DFT results

formula; symmetry; system; method; result
monoclinic La₂RuSi₂; C2/m, no. 12; 99Ru Mössbauer effect; r2SCAN meta-GGA; "Ru isomer shift relative to Ru metal -0.29 mm/s; Ru Mössbauer quadrupole coupling constant e²qQ -0.26 mm/s"
La3RuTl; P63/m; 99Ru Mössbauer spectrum; r2SCAN meta-GGA; "Ru isomer shift relative to Ru metal 0.27 mm/s; Ru Mössbauer quadrupole coupling constant e²qQ -1.32 mm/s; Vzz(Ru) -17.0 ×10²¹ V/m²; ηQ(Ru) 0.00"
monoclinic La₂MgRu₂; C2/c, no. 15; 99Ru Mössbauer effect; r2SCAN meta-GGA; "Ru isomer shift relative to Ru metal -0.13 mm/s; Ru Mössbauer quadrupole coupling constant e²qQ -0.95 mm/s; Vzz(Ru) -12.3 ×10²¹ V/m²; ηQ(Ru) 0.80"
monoclinic Ge₂La₈Ru; C2/m, no. 12; 99Ru Mössbauer effect; r2SCAN meta-GGA; "Ru isomer shift relative to Ru metal 0.28 mm/s; Ru Mössbauer quadrupole coupling constant e²qQ -0.49 mm/s; Vzz(Ru) -6.35 ×10²¹ V/m²; ηQ(Ru) 0.22"
orthorhombic Fe₃Ir₄Ru; Pmma, no. 51; 99Ru Mössbauer effect; r2SCAN meta-GGA; "Ru isomer shift relative to Ru metal -0.08 mm/s; Ru Mössbauer quadrupole coupling constant e²qQ 0.19 mm/s; Vzz(Ru) 2.47 ×10²¹ V/m²; ηQ(Ru) 0.76"
URu2Al10; Cmcm; 99Ru Mössbauer spectrum; r2SCAN meta-GGA; "Ru isomer shift relative to Ru metal -0.31 mm/s; Ru Mössbauer quadrupole coupling constant e²qQ 0.22 mm/s; Vzz(Ru) 2.80 ×10²¹ V/m²; ηQ(Ru) 0.20"
tetragonal Ni₂RuV; P4/mmm, no. 123; 99Ru Mössbauer effect; r2SCAN meta-GGA; "Ru isomer shift relative to Ru metal 0.07 mm/s; Ru Mössbauer quadrupole coupling constant e²qQ -0.55 mm/s; Vzz(Ru) -7.12 ×10²¹ V/m²; ηQ(Ru) 0.00"
trigonal KO₆Ru₂; P-31m, no. 162; 99Ru Mössbauer effect; r2SCAN meta-GGA; "Ru isomer shift relative to Ru metal 0.17 mm/s; Ru Mössbauer quadrupole coupling constant e²qQ -0.12 mm/s; Vzz(Ru) -1.58 ×10²¹ V/m²; ηQ(Ru) 0.33"
hexagonal RuSc₁₀Zn₃; P6₃/mmc, no. 194; 99Ru Mössbauer effect; r2SCAN meta-GGA; "Ru isomer shift relative to Ru metal 0.51 mm/s; Ru Mössbauer quadrupole coupling constant e²qQ 1.08 mm/s; Vzz(Ru) 13.9 ×10²¹ V/m²; ηQ(Ru) 0.00"
tetragonal ordered RuGe₀.₅Si₀.₅; P4/mmm, no. 123; 99Ru Mössbauer effect; r2SCAN meta-GGA; "Ru isomer shift relative to Ru metal -0.55 mm/s; Ru Mössbauer quadrupole coupling constant e²qQ 0.05 mm/s; Vzz(Ru) 0.70 ×10²¹ V/m²; ηQ(Ru) 0.85"
monoclinic In₅Ru₂Zr₄; P2/m, no. 10; 99Ru Mössbauer effect; r2SCAN meta-GGA; "Ru isomer shift relative to Ru metal 0.01 mm/s; Ru Mössbauer quadrupole coupling constant e²qQ 0.69 mm/s; Vzz(Ru) 8.86 ×10²¹ V/m²; ηQ(Ru) 0.26"
Ru2AlGe; P4/mmm; 99Ru Mössbauer spectrum; r2SCAN meta-GGA; "Ru isomer shift relative to Ru metal -0.53 mm/s; Ru Mössbauer quadrupole coupling constant e²qQ -0.24 mm/s; Vzz(Ru) -3.11 ×10²¹ V/m²; ηQ(Ru) 0.12"
cubic MoNb₆Ru; Pm-3, no. 200; 99Ru Mössbauer effect; r2SCAN meta-GGA; "Ru isomer shift relative to Ru metal 0.12 mm/s; Ru Mössbauer quadrupole coupling constant e²qQ 0.00 mm/s"
cubic Ni₄RuW; F-43m, no. 216; 99Ru Mössbauer effect; r2SCAN meta-GGA; "Ru isomer shift relative to Ru metal -0.17 mm/s; Ru Mössbauer quadrupole coupling constant e²qQ 0.00 mm/s"